Simulation summary

HSE06 with spin–orbit coupling run on GaVO4 (C2/m), electron transport finished: Seebeck coefficient at 900 K (doping 1e+18 per cm³) = -852 μV/K, Seebeck coefficient at 900 K (doping 1e+19 per cm³) = -654 μV/K, Seebeck coefficient at 900 K (doping 1e+20 per cm³) = -455 μV/K, Seebeck coefficient at 900 K (doping 1e+21 per cm³) = -255 μV/K
DFT (r2SCAN) run on rock-salt ThGe finished: states at the Fermi level per eV per atom of its element (Th 6d) = 0.085, states at the Fermi level per eV per atom of its element (Th 5f) = 0.14, states at the Fermi level per eV per atom of its element (Ge 4s) = 0.001, states at the Fermi level per eV per atom of its element (Ge 4p) = 0.23